Computed values

DFT-r2SCAN predicts that YSiO (R-3m, #166) has an isochoric heat capacity (50 K) of 8.4 J/(mol K), an isochoric heat capacity (100 K) of 27.0 J/(mol K), an isochoric heat capacity (200 K) of 51.9 J/(mol K), an isochoric heat capacity (298 K) of 62.4 J/(mol K), an isochoric heat capacity (600 K) of 71.4 J/(mol K) and an isochoric heat capacity (1000 K) of 73.5 J/(mol K).
DFT-r2SCAN predicts that Y3AgSiS7 (P63) has an isochoric heat capacity (50 K) of 67 J/(mol K), an isochoric heat capacity (100 K) of 157 J/(mol K), an isochoric heat capacity (200 K) of 239 J/(mol K), an isochoric heat capacity (298 K) of 268 J/(mol K), an isochoric heat capacity (600 K) of 290 J/(mol K) and an isochoric heat capacity (1000 K) of 296 J/(mol K).
r²SCAN+rVV10 predicts that Th3P4-type Nd3Te4 has an isochoric heat capacity (50 K) of 101.5 J/(mol K), an isochoric heat capacity (100 K) of 149.1 J/(mol K), an isochoric heat capacity (200 K) of 168.0 J/(mol K), an isochoric heat capacity (298 K) of 171.5 J/(mol K), an isochoric heat capacity (600 K) of 173.6 J/(mol K) and an isochoric heat capacity (1000 K) of 174.3 J/(mol K).
DFT-r2SCAN gives CaMgGe (Pnma) an isochoric heat capacity (50 K) of 18.3 J/(mol K), an isochoric heat capacity (100 K) of 46.2 J/(mol K), an isochoric heat capacity (200 K) of 65.1 J/(mol K), an isochoric heat capacity (298 K) of 70.2 J/(mol K), an isochoric heat capacity (600 K) of 73.5 J/(mol K) and an isochoric heat capacity (1000 K) of 74.4 J/(mol K).